Calculated properties

| formula | symmetry | functional | result |
|---|---|---|---|
| RbCuCdF$_{6}$ | Imma | r2SCAN | hole effective mass along the a axis 3.8 m_0; hole effective mass along the c axis 4.7 m_0; effective hole mass parallel to b 9.7 m_0 |
| CH7NO | Pbca | r2SCAN+rVV10 | hole effective mass along the a axis 4.2 m_0; effective hole mass parallel to b 10 m_0; hole effective mass along the c axis 13 m_0 |
| C$_{14}$H$_{8}$Cl$_{2}$N$_{4}$O$_{2}$ | C2/m | r2SCAN+rVV10 | effective hole mass along a direction 4° from the a axis 35 m_0 |
| PuHCl$_{3}$ | P-1 | r2SCAN+rVV10 | hole effective mass at 4° from [1−10] 23 m_0 |
| SnOF$_{2}$ | Pca2$_{1}$ | r2SCAN+rVV10 | hole effective mass along the c axis 3.3 m_0; hole effective mass along the a axis 6.1 m_0 |
| Ba2MgAl2As4 | C2/m | r2SCAN+rVV10 | m$_{h}$* (3° from c) 0.22 m_0; hole effective mass at 3° from the normal to the bc plane 3.5 m_0; effective hole mass parallel to b 4.7 m_0 |
| Cs$_{2}$PaCl$_{2}$F$_{4}$ | C2/m | r2SCAN+rVV10 | hole effective mass along the c axis 27 m_0 |
| Rb6ZnBr8 | R-3 | r2SCAN+rVV10 | effective hole mass parallel to the ab plane 12 m_0 |